DFT results

According to r²SCAN+rVV10, BaSr2GeO (space group P4/mmm) has a Ba 5d partial density of states at the Fermi level per eV per Ba atom of 0.013, a Sr 4d partial density of states at the Fermi level per eV per Sr atom of 0.015, a Ge 4s partial density of states at the Fermi level per eV per Ge atom of 0.001, a Ge 4p partial density of states at the Fermi level per eV per Ge atom of 0.024 and an O 2p partial density of states at the Fermi level per eV per O atom of 0.00.
At the r2SCAN meta-GGA level, Ba2Zn3Ga4Sn (space group P-4m2) shows a Ba 5d partial density of states at the Fermi level per eV per Ba atom of 0.46, a Zn 3d partial density of states at the Fermi level per eV per Zn atom of 0.013, a Ga 4s partial density of states at the Fermi level per eV per Ga atom of 0.042, a Ga 4p partial density of states at the Fermi level per eV per Ga atom of 0.48, a Sn 5s partial density of states at the Fermi level per eV per Sn atom of 0.048 and a Sn 5p partial density of states at the Fermi level per eV per Sn atom of 0.23.
At the r2SCAN meta-GGA level, LaNi2SnGe (space group P4/nmm) shows a Ge 4p partial density of states at the Fermi level per eV per Ge atom of 0.52.
At the r2SCAN meta-GGA level, LaRhGeSi2 (space group I4mm) shows a La 5d partial density of states at the Fermi level per eV per La atom of 0.28, a La 4f partial density of states at the Fermi level per eV per La atom of 0.11, a Rh 4d partial density of states at the Fermi level per eV per Rh atom of 0.29, a Ge 4s partial density of states at the Fermi level per eV per Ge atom of 0.015, a Ge 4p partial density of states at the Fermi level per eV per Ge atom of 0.35 and a Si 3p partial density of states at the Fermi level per eV per Si atom of 0.18.
At the r2SCAN meta-GGA level, AlGe (space group Cm) shows an Al 3p partial density of states at the Fermi level per eV per Al atom of 0.074, a Ge 4s partial density of states at the Fermi level per eV per Ge atom of 0.028 and a Ge 4p partial density of states at the Fermi level per eV per Ge atom of 0.24.
According to r2SCAN meta-GGA, YNi2GeSi (space group I4mm) has an Y 4d partial density of states at the Fermi level per eV per Y atom of 0.68, a Ni 3d partial density of states at the Fermi level per eV per Ni atom of 0.75, a Ge 4s partial density of states at the Fermi level per eV per Ge atom of 0.036, a Ge 4p partial density of states at the Fermi level per eV per Ge atom of 0.34 and a Si 3p partial density of states at the Fermi level per eV per Si atom of 0.30.
At the r²SCAN+rVV10 level, Ag4AuTe5 (space group I4/m) shows an Ag 4d partial density of states at the Fermi level per eV per Ag atom of 0.15, an Au 5d partial density of states at the Fermi level per eV per Au atom of 0.19, a Te 5s partial density of states at the Fermi level per eV per Te atom of 0.012 and a Te 5p partial density of states at the Fermi level per eV per Te atom of 0.76.
At the r2SCAN meta-GGA level, Mn2CuSb3 (space group P-4m2) shows a Mn 3d partial density of states at the Fermi level per eV per Mn atom of 0.62, a Cu 3d partial density of states at the Fermi level per eV per Cu atom of 0.13, a Sb 5s partial density of states at the Fermi level per eV per Sb atom of 0.038 and a Sb 5p partial density of states at the Fermi level per eV per Sb atom of 0.40.
At the r2SCAN meta-GGA level, Lu3Ni2Ge3 (space group Cmcm) shows a Lu 5d partial density of states at the Fermi level per eV per Lu atom of 0.33, a Lu 4f partial density of states at the Fermi level per eV per Lu atom of 0.002, a Ni 3d partial density of states at the Fermi level per eV per Ni atom of 0.31, a Ge 4s partial density of states at the Fermi level per eV per Ge atom of 0.013 and a Ge 4p partial density of states at the Fermi level per eV per Ge atom of 0.17.
According to r2SCAN meta-GGA, Sc3MgPd4 (space group I4/mmm) has a Sc 3d partial density of states at the Fermi level per eV per Sc atom of 0.70 and a Pd 4d partial density of states at the Fermi level per eV per Pd atom of 0.18.
At the r2SCAN meta-GGA level, TiPd2Au3 (space group P21/m) shows a Ti 3d partial density of states at the Fermi level per eV per Ti atom of 1.29, a Pd 4d partial density of states at the Fermi level per eV per Pd atom of 0.21 and an Au 5d partial density of states at the Fermi level per eV per Au atom of 0.090.
At the r2SCAN meta-GGA level, La6Al7 (space group R-3m) shows a La 5d partial density of states at the Fermi level per eV per La atom of 0.75, a La 4f partial density of states at the Fermi level per eV per La atom of 0.095 and an Al 3p partial density of states at the Fermi level per eV per Al atom of 0.22.